{"compound": "hexagonal IrTiGe", "space_group": "P-6m2", "method": "r2SCAN", "energy above hull [meV/atom]": 26, "cohesive energy [eV/atom]": 5.98, "states at Fermi level [per eV per atom]": 0.45, "unenhanced Sommerfeld coefficient [mJ/(mol K²)]": 3.15, "density [g/cm³]": 11.51, "formation energy with spin-orbit coupling [eV/atom]": -0.745}
{"compound": "trigonal Ir2PdF9", "space_group": "P321", "method": "r2SCAN", "vibrational entropy (50 K) [J/(mol K)]": 32, "vibrational entropy (100 K) [J/(mol K)]": 96, "vibrational entropy (200 K) [J/(mol K)]": 215, "vibrational entropy (298 K) [J/(mol K)]": 307, "vibrational entropy (600 K) [J/(mol K)]": 496, "vibrational entropy (1000 K) [J/(mol K)]": 643}
{"compound": "cubic InCo3B", "space_group": "Pm-3m", "method": "r2SCAN", "energy above hull [meV/atom]": 149, "cohesive energy [eV/atom]": 4.52, "states at Fermi level [per eV per atom]": 0.38, "unenhanced Sommerfeld coefficient [mJ/(mol K²)]": 4.55, "density [g/cm³]": 8.71}
{"compound": "BiZrO4", "space_group": "P-1", "method": "r2SCAN", "vibrational entropy (50 K) [J/(mol K)]": 10.8, "vibrational entropy (100 K) [J/(mol K)]": 36.0, "vibrational entropy (200 K) [J/(mol K)]": 87.6, "vibrational entropy (298 K) [J/(mol K)]": 131.4, "vibrational entropy (600 K) [J/(mol K)]": 223.2, "vibrational entropy (1000 K) [J/(mol K)]": 297.0}
{"compound": "Al3Mn4", "system": "thin film exposing the (001) face, film thickness ~10 Å, {100}-oriented with respect to the parent cubic axes, Ga in place of the outermost Al", "method": "PBEsol+DMFT", "electronic heat capacity coefficient γ [mJ/(mol K²)]": 36.785}
{"compound": "Li2PtBr5", "space_group": "Cmcm", "method": "r²SCAN+rVV10", "energy above hull [meV/atom]": 58, "cohesive energy [eV/atom]": 3.09, "states at Fermi level [per eV per atom]": 0.06, "unenhanced Sommerfeld coefficient [mJ/(mol K²)]": 1.12, "density [g/cm³]": 4.85, "formation energy with spin-orbit coupling [eV/atom]": -0.985}
{"compound": "orthorhombic ZnV", "space_group": "Cmme", "method": "r2SCAN", "cohesive energy [eV/atom]": 3.14, "states at Fermi level [per eV per atom]": 0.49, "unenhanced Sommerfeld coefficient [mJ/(mol K²)]": 2.32, "density [g/cm³]": 7.16}
{"compound": "rhombohedral ZrOSe", "space_group": "R-3m", "method": "PET-MAD, harmonic, at constant volume, on a structure that the potential relaxed and DFT didn't", "harmonic heat capacity at 298 K by a learned potential [J/(mol K)]": 64.8}